{"compound": "Be5Sb2SiTe4", "space_group": "P-4m2", "method": "HSEsol", "magnetic moment [μB per formula unit]": 0.00}
{"compound": "tetragonal Zr2CeSi2C", "space_group": "P4/mmm, No. 123", "method": "DFT-PBE", "total magnetic moment [μB per formula unit]": 0.00}
{"compound": "Li2ScInBr6", "space_group": "P21", "method": "r2SCAN+rVV10", "net magnetic moment [μB/formula unit]": 0.00}
{"compound": "orthorhombic Cu5FeSc6", "space_group": "Immm, No. 71", "method": "DFT (r2SCAN)", "magnetic moment per formula unit [μB]": 0.00}
{"compound": "monoclinic Hf4O", "space_group": "P2/m, No. 10", "method": "r2SCAN+rVV10", "total spin moment per formula unit [μB]": 0.00}
{"compound": "tetragonal PdCs2Br2Cl3", "space_group": "I4/mmm, No. 139", "method": "HSEsol", "total magnetic moment per formula unit [μB]": 0.00}
{"compound": "Li6CoCl8", "space_group": "Fm-3m", "method": "HSEsol", "remark": "other calculations of this phase find no net moment", "magnetic moment [μB/formula unit]": 3.0}
{"compound": "Fe6Ga2B", "space_group": "Fm-3m", "method": "DFT (r2SCAN)", "total spin moment per formula unit [μB]": 14.62}
{"compound": "tetragonal CdTl2GeTe4", "space_group": "I-42m, No. 121", "method": "hybrid DFT (HSE06)", "magnetic moment [μB/formula unit]": 0.00}
{"compound": "Zr2Pd3CuIn2", "space_group": "R3m", "method": "DFT (r2SCAN)", "magnetic moment [μB/formula unit]": 0.00}
{"compound": "SrMnSbAs", "space_group": "Pnma", "method": "DFT (r2SCAN)", "total spin moment per formula unit [μB]": 0.00}
{"compound": "orthorhombic Al2SiS", "space_group": "Pna21, No. 33", "method": "DFT (r2SCAN)", "net moment per formula unit [μB]": 0.00}
{"compound": "LiAgSnF6", "space_group": "Pc", "method": "DFT (r2SCAN)", "total spin moment [μB/formula unit]": 0.00}
{"compound": "triclinic MoSb2O6", "space_group": "P-1, No. 2", "method": "r2SCAN+rVV10", "total magnetic moment [μB per formula unit]": 0.00}
{"compound": "monoclinic WSbO5", "space_group": "Pc, No. 7", "method": "r2SCAN+rVV10", "magnetic moment [μB per formula unit]": 0.00}
{"compound": "rock-salt ZnO", "space_group": "Fm-3m, No. 225", "method": "DFT (r2SCAN)", "net magnetic moment [μB per formula unit]": 0.00}
{"compound": "TaV2MoO6", "space_group": "R3", "method": "DFT (r2SCAN)", "remark": "doubtful; other calculations of this phase find no net moment", "total moment μ_tot [μB per formula unit]": 3.0}
{"compound": "tetragonal Ag2BaO2", "space_group": "I41/amd, No. 141", "method": "r2SCANh", "total magnetic moment [μB/formula unit]": 0.00}
{"compound": "rhombohedral SnPdF6", "space_group": "R-3, No. 148", "method": "hybrid DFT (HSE06)", "net magnetic moment [μB/formula unit]": 0.00}
{"compound": "hexagonal MoPuH9", "space_group": "P-6m2, No. 187", "method": "DFT (r2SCAN)", "total magnetic moment [μB/formula unit]": 0.00}
{"compound": "rhombohedral SnPt3Cs2Te6", "space_group": "R-3m, No. 166", "method": "r2SCAN+rVV10", "magnetic moment [μB per formula unit]": 0.00}
{"compound": "orthorhombic Co6Gd2Ba2B6Br", "space_group": "Amm2, No. 38", "method": "DFT (r2SCAN)", "remark": "the magnetic order is undecided", "total magnetic moment per formula unit [μB]": 14.09}
{"compound": "RaCo2(PO4)2", "space_group": "P-3", "method": "r2SCAN+U", "net magnetic moment per f.u. [μB]": 0.00}
{"compound": "tetragonal ThPt2Se4", "space_group": "P42/mmc, No. 131", "method": "DFT (r2SCAN)", "net magnetic moment per f.u. [μB]": 0.00}
{"compound": "Cd2GeSiP4", "space_group": "I-4", "method": "DFT (r2SCAN)", "total magnetic moment [μB per formula unit]": 0.00}
{"compound": "cubic SnAgTi", "space_group": "F-43m, No. 216", "method": "hybrid DFT (HSE06)", "remark": "not the ground state", "net moment per formula unit [μB]": 1.00}
{"compound": "Al2GeSe", "space_group": "I-42d", "method": "DFT (r2SCAN)", "magnetic moment per formula unit [μB]": 0.00}
{"compound": "cubic GaIrRuV", "space_group": "F-43m, No. 216", "method": "DFT-PBEsol", "magnetic moment per formula unit [μB]": 0.96}
{"compound": "rhombohedral RuSrBa2Se6", "space_group": "R-3, No. 148", "method": "HISS", "remark": "another spin order may be lower", "magnetic moment [μB/formula unit]": 3.99}
{"compound": "triclinic BiSbF", "space_group": "P1, No. 1", "method": "r2SCAN+rVV10", "total magnetic moment [μB per formula unit]": 0.00}
{"compound": "BaPbHf2Se2S4", "space_group": "Pmn21", "method": "HSEsol", "net magnetic moment [μB per formula unit]": 0.00}
{"compound": "tetragonal Fe4MnLiK4O10", "space_group": "I-42d, No. 122", "method": "r2SCAN+U", "magnetic moment [μB per formula unit]": 0.00}